{"formula": "orthorhombic In3Au2PtSc2Y", "sg": "Amm2, #38", "xc": "r2SCAN", "wavelength of the dip in R(λ) [nm]": 440, "reflectance at the dip minimum [%]": 44}
{"formula": "monoclinic U2CeCs3Te6", "sg": "C2/m, #12", "xc": "r2SCAN+rVV10", "calculated smallest direct band-gap energy Eg,dir [eV]": 0.39, "calculated Eg (with SOC) [eV]": 0.20}
{"formula": "tetragonal GaNiTa4", "sg": "I422, #97", "xc": "r2SCAN", "remark": "metallic, and in good metals electrons carry most of the heat", "Pugh's ratio B/G": 2.40, "speed of sound (longitudinal) [km s⁻¹]": 4.78, "transverse sound velocity [km s⁻¹]": 2.47, "average elastic wave velocity vm [km s⁻¹]": 2.77, "θ_Debye [K]": 326, "κph,min [W/(m K)]": 0.85}
{"formula": "NdMg2(100)/SnSe(010) [Cmcm] junction", "xc": "r2SCAN+rVV10", "shortest distance across the interface [Å]": 3.03, "interface dipole barrier [eV]": -0.75}